Calculated properties

crystal, symmetry, method, p-type doping limit above the valence-band top [eV], n-type doping limit below the conduction-band bottom [eV]
BiLa3O6, Ia-3, "the study of doping limits (r2SCAN, against HSE06's band edges)", 0.66, 2.03